Formula; Symmetry; System; Theory; Remark; net magnetic moment μ [Bohr magnetons per atom]
RuCo₂Ni₂RhAl₆; Pmm2; -; HSE06; -; 0.14
Na6CoBr8; R-3m; -; r2SCAN+U+rVV10; -; 0.00
CuAl₂Cr₃Se₈; R3m; -; r2SCAN; -; 0.00
Rb2EuNb2O7; I4/mmm; -; r2SCAN; -; 0.00
Zn₂S₃; I4₁/amd; -; r2SCAN+rVV10; -; 0.00
In₂VF₆; C2/m; (110)-layered antiferromagnetic order; PBEsol; -; 0.00
MgNiPt₂; I4/mmm; -; r2SCAN; -; 0.34
1T-VSe2; P-3m1; -; LDA (VWN); -; 0.00
TaSe₂; R3̄m; -; r2SCAN+rVV10; -; 0.00
A15 V₃Pt; -; -; r2SCAN; -; 0.00
LaTe₃; Cmcm; -; r2SCAN+rVV10; -; 0.00
Ni₂MoO₆; P3̄1m; -; r2SCAN+U; -; 0.00
EuCdGeS₄; Ama2; -; revPBE+D3; in its own antiferromagnetic order; 0.00
Mg₂In₂N₃; P3̄m1; -; r2SCAN; -; 0.00
Fe5CoPd6; Immm; -; r2SCAN; -; 1.66
AgCu₂RuF₈; P1̄; -; r2SCAN; -; 0.25